Computed values

We ran r2SCAN+rVV10 on Y3Ag3Bi4 (space group I-43d, no. 220) and found that its cell volume (Z = 4) is 1025 Å³ and its volume per atom is 25.62 Å³.

When A15 V3Ge (space group Pm-3n) is calculated with PET-OMAD-S (machine-learned potential), the cell volume is 104.0 Å³ and the number of formula units Z is 2.

We ran r2SCAN+rVV10 on MoSbO5 (space group C2/c) and found that its cell volume is 701.1 Å³ and its number of atoms in the cell is 56.

When SrCu(SO3)2 (space group C2/c, no. 15) is calculated with r2SCAN+U, the cell volume (Z = 4) is 562.4 Å³ and the volume per atom is 14.06 Å³.

When MgPd4PtSb (space group P4/mmm, no. 123) is calculated with r2SCAN meta-GGA, the cell volume (Z = 1) is 118.0 Å³.

We ran HSE06 hybrid DFT on Ba3SrIn4N4 (space group I4mm, no. 107) and found that its cell volume is 556.3 Å³ and its number of formula units Z is 2.

When aluminium antimonide is calculated with PBE+D3(BJ), the cell volume is 231.8 Å³ and the number of formula units Z is 4.

When SrLa4Se5 (space group I4/mmm) is calculated with r2SCAN meta-GGA, the cell volume (20 atoms) is 576.1 Å³ and the volume per atom is 28.81 Å³.

We ran r2SCAN+rVV10 on BaLa5Se8 (space group I-4) and found that its cell volume is 766.9 Å³, its number of atoms in the cell is 28 and its volume per atom is 27.39 Å³.

When AcAl4 (space group I4/mmm, no. 139) is calculated with r2SCAN meta-GGA, the cell volume (10 atoms) is 224.2 Å³.

We ran HSE06 hybrid DFT on CsGaGe28P4 (space group F-43m, no. 216) and found that its cell volume (136 atoms) is 3452 Å³.

We ran DFT (PBEsol) on InAlGa2N3As (space group Pm, no. 6) and found that its cell volume is 117.0 Å³ and its number of atoms in the cell is 8.

When V2Nb2CN (space group P3m1, no. 156) is calculated with r2SCAN meta-GGA, the cell volume is 73.88 Å³, the number of atoms in the cell is 6 and the volume per atom is 12.31 Å³.

We ran DFT (PBEsol) on InFe3Ir4O14 (space group R-3m, no. 166) (remark: not the ground state) and found that its cell volume (hexagonal axes) is 697.6 Å³ and its number of formula units Z is 3.

When ZrNb5 (space group P2/m, no. 10) is calculated with MACE-MPA-0 (machine-learned potential), the cell volume (6 atoms) is 113.9 Å³ and the volume per atom is 18.98 Å³.

We ran MACE-MPA-0+D3(BJ) (machine-learned potential) on tetragonal barium dioxide (space group I4/mmm, no. 139) and found that its cell volume (Z = 2) is 102.5 Å³.

When HfTi2TaN4 (space group Cmcm, no. 63) is calculated with r2SCAN meta-GGA, the cell volume is 332.2 Å³ and the number of formula units Z is 4.

When SrPdBr6 (space group R-3, no. 148) is calculated with r2SCAN meta-GGA, the cell volume (hexagonal axes, 24 atoms) is 737.4 Å³.

When LiTi2Te4 (space group Fd-3m, no. 227) is calculated with MACE-MPA-0 (machine-learned potential), the cell volume (Z = 8) is 1553 Å³.

We ran r2SCAN meta-GGA on LiTi6C5O2 (space group R3m, no. 160) and found that its cell volume (hexagonal axes, 42 atoms) is 423.4 Å³.

When germanium monohydride (space group P4_2/mmc, no. 131) is calculated with DFT (PBE), the cell volume (Z = 2) is 48.97 Å³.

We ran r2SCAN meta-GGA on Al6As2PSb3 (space group P31m, no. 157) and found that its cell volume (Z = 1) is 307.3 Å³.

When ZrRhSn (space group P-62m) is calculated with r2SCAN meta-GGA, the cell volume is 171.2 Å³ and the number of atoms in the cell is 9.

We ran r2SCAN meta-GGA on SrSn2Si2 (space group P-3m1, no. 164) and found that its cell volume (5 atoms) is 134.8 Å³.

When B20 nickel monosilicide (space group P2_13, no. 198) is calculated with DFT (PBEsol), the cell volume (8 atoms) is 89.49 Å³.

When Y4Co2In3Ga (space group Cm, no. 8) is calculated with DFT (PBEsol), the cell volume is 436.3 Å³, the number of atoms in the cell is 20 and the volume per atom is 21.81 Å³.

When AuCu2SiS4 (space group I-42m, no. 121) is calculated with DFT (PBEsol), the cell volume is 289.4 Å³ and the number of atoms in the cell is 16.

We ran SCAN on rock-salt calcium monotelluride (space group Fm-3m, no. 225) and found that its cell volume is 259.7 Å³, its number of atoms in the cell is 8 and its volume per atom is 32.47 Å³.

When AuIrO4 (space group P2_1/c, no. 14) is calculated with r2SCAN+rVV10, the cell volume is 130.6 Å³, the number of atoms in the cell is 12 and the volume per atom is 10.88 Å³.

When Cd3BeSeTe3 (space group Pmm2, no. 25) is calculated with PET-OMAD-S (machine-learned potential), the cell volume (8 atoms) is 234.6 Å³.

When BaPbNCl (space group Pmm2, no. 25) is calculated with r2SCAN+rVV10, the cell volume is 106.6 Å³ and the number of atoms in the cell is 4.

When Rb3Ta2AsS11 (space group Cc, no. 9) is calculated with optB88-vdW, the cell volume (68 atoms) is 1780 Å³.